Computed values

At the DFT-r2SCAN level, Ca$_{3}$Ga$_{2}$GeSi [#44] (remark: metallic, and in good metals electrons carry most of the heat) shows a bulk-to-shear modulus ratio of 1.32, a longitudinal sound velocity of 5.49 km/s, a transverse sound velocity of 3.37 km/s, an average acoustic velocity of 3.72 km/s, a Debye temperature of 385 K and a minimum lattice thermal conductivity of 0.82 W/m·K.
At the r2SCAN+rVV10 level, a tetragonal Mn$_{2}$Au (001)/tetragonal tungsten trioxide (001) stack shows a minimum distance across the interface d$_{min}$ of 1.98 Å and an interfacial dipole of -2.26 eV.
According to DFT-PBEsol, NbPdGa [P-6m2] has a lowest zone-center optical phonon frequency (negative if imaginary) of 86.50 cm-1, a ρ$_{ab}$ (phonon-limited, 300 K) of 80.23 μΩ-cm, a ρ$_{c}$ (phonon-limited, 300 K) of 40.93 μΩ-cm, an electron-phonon coupling strength λ of 0.498 and an electron mean free path (EMFP) at 300 K of 2.912 nm.
According to r2SCAN+SOC, mobile holes (h⁺) in LaAuTeS [#166] (remark: The undoped crystal's own electrons and holes change the coefficient by 10 μV/K or more up to 10¹⁹ per cm³ at 300 K, up to 10²⁰ at 600 K and up to 10²⁰ at 900 K, and the second set's often at heavier doping and lower temperature too. Those values, of which some even have their sign reversed, hang on the gap, and on giving electrons and holes the same relaxation time. r2SCAN can close a real gap) has a highest power factor normalised by the relaxation time at 600 K with a Seebeck coefficient of magnitude no less than 100 microvolts per K of 10 ×10¹⁰ W/(m K² s) and a highest power factor normalised by the relaxation time at 900 K with a Seebeck coefficient of magnitude no less than 100 microvolts per K of 25 ×10¹⁰ W/(m K² s).
According to r2SCAN+rVV10, La$_{4}$P$_{3}$Te [#194] has a CIELAB lightness L* of 64, a CIELAB red-green coordinate a* of -2, a CIELAB b* of 2 and a C* of 2.
According to DFT-r2SCAN, Zr$_{2}$MnIr [#123] has a Zr spin moment magnitude (with SOC) of 0.42 Bohr magnetons and a Mn spin moment magnitude (with SOC) of 3.46 Bohr magnetons.
According to r2SCAN+rVV10, C$_{26}$H$_{30}$N$_{12}$O$_{8}$ [#2] has a hole effective mass m$_{h}$* at 5° from [100] of 6.8 mₑ and a hole effective mass at 10° from the c axis of 29 mₑ.
According to DFT-r2SCAN, the (001) surface of NiAuGa4 [P4/mmm] (no spin) has a surface energy γ of 1.1 J m-2.
At the r2SCAN+rVV10 shifted to the HSE06 gap level, CH$_{14}$CoN$_{11}$O$_{7}$ [#109] shows a direct-transition absorption onset at α = 1 × 10⁴ cm⁻¹ of 3.62 eV, a computed E$_{onset}$ − E$_{g}$ of 0.02 eV, a direct-transition absorption onset at α = 10 × 10⁴ cm⁻¹ of 5.04 eV, a direct optical absorption coefficient α at λ = 589 nm of 0.00 per μm and a theoretical maximum power conversion efficiency of a 0.5 μm thick solar cell from direct absorption of 0.6 %.
According to DFT-r2SCAN, Nb$_{4}$VS$_{8}$ [#194] has an average volume of niobium atoms by Bader partitioning of 13.1 Å³, an average volume of vanadium atoms by Bader partitioning of 10.0 Å³ and an average volume of sulfur atoms by Bader partitioning of 21.8 Å³.
At the DFT-PBEsol level, Ca$_{2}$CN$_{2}$F$_{2}$ [#164] shows a C33 of 154.2 GPa, a C44 of 10.07 GPa, a Poisson's ratio (Hill) of 0.379, a polycrystalline longitudinal sound velocity of 6.339 km/s, an aggregate shear-wave velocity V$_{S}$ of 2.797 km/s and a Debye temperature from elastic wave velocities of 390.1 K.
According to DFT-r2SCAN, Hf$_{4}$GaC$_{2}$ [#63] has an orbital-resolved DOS at E$_{F}$ for Hf 5d (eV⁻¹ per Hf atom) of 0.59, an orbital-resolved DOS at E$_{F}$ for Ga 4s (eV⁻¹ per Ga atom) of 0.009, an orbital-resolved DOS at E$_{F}$ for Ga 4p (eV⁻¹ per Ga atom) of 0.18 and an orbital-resolved DOS at E$_{F}$ for C 2p (eV⁻¹ per C atom) of 0.11.